Calculated properties

[HSE06 + SOC] ordered Hg₀.₅Zn₀.₅Se in P4̄m2: intrinsic electrical conductivity in the a direction divided by the relaxation time at 600 K = 0.0013 ×10¹⁸ per Ω m s, intrinsic electrical conductivity in the a direction divided by the relaxation time at 900 K = 0.033 ×10¹⁸ per Ω m s, intrinsic σ/τ along c at 600 K = 0.0010 ×10¹⁸ per Ω m s, intrinsic σ/τ along c at 900 K = 0.027 ×10¹⁸ per Ω m s
[HSE06 + SOC] BaCuScS3 in Cmcm: σ/τ at zero doping and T = 900 K = 8.9e-05 ×10¹⁸ per Ω m s
[HSE06 + SOC] AgGaSnTe₄ in I4̄: intrinsic electrical conductivity in the a direction divided by the relaxation time at 600 K = 0.00021 ×10¹⁸ per Ω m s, intrinsic electrical conductivity in the a direction divided by the relaxation time at 900 K = 0.0094 ×10¹⁸ per Ω m s, intrinsic σ/τ along c at 600 K = 0.00021 ×10¹⁸ per Ω m s, intrinsic σ/τ along c at 900 K = 0.0097 ×10¹⁸ per Ω m s
[r2SCAN + SOC] La₂Cu₂O₂TeSe in P4mm: σ/τ at zero doping and T = 900 K = 0.00054 ×10¹⁸ per Ω m s
[HSE06 + SOC] MgPt₃O₆ in Cmmm: σ/τ at zero doping and T = 600 K = 0.00024 ×10¹⁸ per Ω m s, σ/τ at zero doping and T = 900 K = 0.020 ×10¹⁸ per Ω m s
[r2SCAN + SOC] Cu₂CdSnSe₃S in Cm (remark: The undoped crystal's own electrons and holes change the coefficient by 10 μV/K or more up to 10¹⁹ per cm³ at 300 K, up to 10²⁰ at 600 K and up to 10²⁰ at 900 K, and the second set's often at heavier doping and lower temperature too. Those values, of which some even have their sign reversed, hang on the gap, and on giving electrons and holes the same relaxation time. r2SCAN usually makes a gap too narrow. HSE06 gives these bands a gap of 0.71 eV): electrical conductivity per relaxation time σ/τ of the undoped material in its most conductive direction at 300 K = 0.36 ×10¹⁸ per Ω m s, electrical conductivity per relaxation time σ/τ of the undoped material in its most conductive direction at 600 K = 1.4 ×10¹⁸ per Ω m s, electrical conductivity per relaxation time σ/τ of the undoped material in its most conductive direction at 900 K = 3.0 ×10¹⁸ per Ω m s, σ_2/τ (undoped, 300 K) = 0.30 ×10¹⁸ per Ω m s, σ_2/τ (undoped, 600 K) = 1.2 ×10¹⁸ per Ω m s, σ_2/τ (undoped, 900 K) = 2.6 ×10¹⁸ per Ω m s
[HSE06 + SOC] Bi2MgTe4 in R-3m: intrinsic electrical conductivity in the a direction divided by the relaxation time at 300 K = 0.039 ×10¹⁸ per Ω m s, intrinsic electrical conductivity in the a direction divided by the relaxation time at 600 K = 0.50 ×10¹⁸ per Ω m s, intrinsic electrical conductivity in the a direction divided by the relaxation time at 900 K = 1.5 ×10¹⁸ per Ω m s, intrinsic σ/τ along c at 300 K = 0.0063 ×10¹⁸ per Ω m s, intrinsic σ/τ along c at 600 K = 0.071 ×10¹⁸ per Ω m s, intrinsic σ/τ along c at 900 K = 0.20 ×10¹⁸ per Ω m s
[HSE06 + SOC] PtSnTe in Pca2₁: σ/τ at zero doping and T = 300 K = 0.073 ×10¹⁸ per Ω m s, σ/τ at zero doping and T = 600 K = 1.2 ×10¹⁸ per Ω m s, σ/τ at zero doping and T = 900 K = 3.8 ×10¹⁸ per Ω m s
[r2SCAN + SOC] Cd₂OS in I4̄2d (remark: The undoped crystal's own electrons and holes change the coefficient by 10 μV/K or more up to 10¹⁸ per cm³ at 600 K and up to 10¹⁹ at 900 K, and the second set's often at heavier doping and lower temperature too. Those values, of which some even have their sign reversed, hang on the gap, and on giving electrons and holes the same relaxation time. r2SCAN usually makes a gap too narrow. HSE06 gives these bands a gap of 1.33 eV): σ/τ at zero doping and T = 600 K = 0.0094 ×10¹⁸ per Ω m s, σ/τ at zero doping and T = 900 K = 0.15 ×10¹⁸ per Ω m s
[r2SCAN + SOC] Hg2CdTe3 in Cc (remark: The undoped crystal's own electrons and holes change the coefficient by 10 μV/K or more up to 10¹⁹ per cm³ at 300 K, up to 10¹⁹ at 600 K and up to 10²⁰ at 900 K, and the second set's often at heavier doping and lower temperature too. Those values, of which some even have their sign reversed, hang on the gap, and on giving electrons and holes the same relaxation time. r2SCAN can close a real gap. HSE06 gives these bands a gap of 0.18 eV): undoped electrical conductivity normalised by relaxation time τ (third principal axis, 300 K) = 0.46 ×10¹⁸ per Ω m s, undoped electrical conductivity normalised by relaxation time τ (third principal axis, 600 K) = 1.2 ×10¹⁸ per Ω m s, undoped electrical conductivity normalised by relaxation time τ (third principal axis, 900 K) = 2.2 ×10¹⁸ per Ω m s
[HSE06 + SOC] PdTeI₂ in P1̄: σ/τ at zero doping and T = 300 K = 0.00016 ×10¹⁸ per Ω m s, σ/τ at zero doping and T = 600 K = 0.050 ×10¹⁸ per Ω m s, σ/τ at zero doping and T = 900 K = 0.46 ×10¹⁸ per Ω m s
[HSE06 + SOC] TaRuSb in F-43m: σ/τ at zero doping and T = 600 K = 4.9e-05 ×10¹⁸ per Ω m s, σ/τ at zero doping and T = 900 K = 0.0059 ×10¹⁸ per Ω m s
[r2SCAN + SOC] Nb2Ru3Ge2 in R3m (remark: The undoped crystal's own electrons and holes change the coefficient by 10 μV/K or more up to 10¹⁸ per cm³ at 300 K, up to 10¹⁹ at 600 K and up to 10²⁰ at 900 K, and the second set's often at heavier doping and lower temperature too. Those values, of which some even have their sign reversed, hang on the gap, and on giving electrons and holes the same relaxation time. HSE06 gives these bands a gap of 0.69 eV): σ/τ at zero doping and T = 300 K = 0.021 ×10¹⁸ per Ω m s, σ/τ at zero doping and T = 600 K = 0.70 ×10¹⁸ per Ω m s, σ/τ at zero doping and T = 900 K = 2.9 ×10¹⁸ per Ω m s
[r2SCAN + SOC] chalcopyrite BeSiAs2 in I-42d: σ/τ at zero doping and T = 600 K = 5.1e-05 ×10¹⁸ per Ω m s, σ/τ at zero doping and T = 900 K = 0.0056 ×10¹⁸ per Ω m s
[HSE06 + SOC] CaP₇ in P2₁/c: electrical conductivity per relaxation time σ/τ of the undoped material in its most conductive direction at 900 K = 0.00044 ×10¹⁸ per Ω m s, σ_2/τ (undoped, 900 K) = 0.00042 ×10¹⁸ per Ω m s, undoped electrical conductivity normalised by relaxation time τ (third principal axis, 900 K) = 0.00025 ×10¹⁸ per Ω m s
[HSE06 + SOC] BaAg2GeSe4 in I222: σ/τ at zero doping and T = 600 K = 0.00033 ×10¹⁸ per Ω m s, σ/τ at zero doping and T = 900 K = 0.013 ×10¹⁸ per Ω m s